Calculated properties

r2SCAN meta-GGA run on Ba2Cu5Zn5 (No. 47) finished: volume-normalised absorption cross-section of a small spherical particle in water over 400–700 nm = 24 μm²/μm³, volume-normalised absorption cross-section of a small spherical particle in water over 700–1350 nm = 3.3 μm²/μm³
r2SCAN meta-GGA run on NbV2Pt (No. 131) finished: volume-normalised absorption cross-section of a small spherical particle in water over 400–700 nm = 11 μm²/μm³, volume-normalised absorption cross-section of a small spherical particle in water over 700–1350 nm = 2.9 μm²/μm³
r2SCAN+U run on cubic perovskite BaFeO3 finished: volume-normalised absorption cross-section of a small spherical particle in water over 400–700 nm = 20 μm²/μm³, volume-normalised absorption cross-section of a small spherical particle in water over 700–1350 nm = 14 μm²/μm³
r2SCAN meta-GGA run on Ba2AgZn4Al3 (No. 115) finished: volume-normalised absorption cross-section of a small spherical particle in water over 400–700 nm = 19 μm²/μm³, volume-normalised absorption cross-section of a small spherical particle in water over 700–1350 nm = 5.5 μm²/μm³